- In5Sb (P-62m, #189): r²SCAN absorption of a small sphere in water (400 to 700 nm) 4.7 μm²/μm³, absorption of a small sphere in water (700 to 1350 nm) 1.2 μm²/μm³
- SrNiAl2(11-20) surface (R-3m, #166), slab thickness = 10.4 Å: r²SCAN work function 3.5 eV
- Cu3ZnCo4O12 (Im-3): r²SCAN+U permittivity at 633 nm (ε1) 12, permittivity at 633 nm (ε2) 5.2
- TiIrAl (P-62m, #189): r²SCAN energy of formation -0.9 eV per atom
- CaPb2SnSe4 (P2/m, #10): r²SCAN+rVV10 distance to the next valence band 1.92 eV
- InTaO3 (R3m, #160): r²SCAN energy of formation -2.4 eV per atom
- Ge0.96875Si0.03125/Sn0.0625Si0.9375 heterojunction on Si(001): HSE06 + spin-orbit coupling electron barrier from the first layer into the second -0.399 eV, hole barrier from the first layer into the second 0.762 eV, calculated first layer's gap 0.483 eV, calculated second layer's gap 0.846 eV
- NdBe13 (Fm-3c, #226): r²SCAN states at the Fermi level 0.18 per eV per atom
- T-lanthanum copper oxide(001) surface (I4/mmm, #139), O termination above La: r²SCAN surface energy 1.3 J/m²
- NiCu4Zn15 (P4/mmm, #123): r²SCAN states at the Fermi level per eV per atom of its element (Ni 3d) 0.38, states at the Fermi level per eV per atom of its element (Cu 3d) 0.045, states at the Fermi level per eV per atom of its element (Zn 3d) 0.005
- Bi2MnScO6 (C2/c, #15): r²SCAN+U energy of formation -2.2 eV per atom
- Zr2NiAg (Fm-3m, #225): PBEsol lowest optical phonon at the zone centre (negative if imaginary) 61.07 cm⁻¹
- SrRh5P3 (Cmcm, #63): r²SCAN plasma frequency 2.05 eV, rms Fermi velocity 2.85 ×10⁵ m/s, resistivity times mean free path 35.5 ×10⁻¹⁶ Ω m², lowest plasma frequency 1.87 eV, highest plasma frequency 2.19 eV, resistivity times mean free path along best axis 31.5 ×10⁻¹⁶ Ω m²
- C9S (C2/m, #12): the RPA on formation and cohesion (on r²SCAN's orbitals) formation energy by the RPA 0.14 eV per atom, cohesive energy by the RPA 6.53 eV per atom
- Sr6Si2NF (Fm-3m, #225): r²SCAN+rVV10 electron density of states mass 0.25 m_e, effective density of conduction states at 300 K 3.1e+18 per cm³, distance to the next conduction band 0.00 eV, hole mass 0.10 m_e, hole density of states mass 0.34 m_e, effective density of valence states at 300 K 4.9e+18 per cm³
- KNaPrNbO5 (P4/nmm, #129), temperature: 300 K: r²SCAN frequency below which heat is carried in 100 nm grains (50%) 66 cm-1, frequency below which heat is carried in 100 nm grains (90%) 378 cm-1